We ran HSE06 hybrid DFT on a lanthanum-on-calcium substitution in CaSrSi (space group Pnma) (remark: further charges may be stable) and found that its (0/+) thermodynamic transition level above the valence band edge is 0.86 eV and its (0/+) thermodynamic transition level below the conduction band edge is 0.00 eV.
When InMg$_2$SbTe$_2$ (space group Pmn2$_1$) is calculated with HSE06 hybrid DFT, the calculated band-gap energy is 1.6 eV.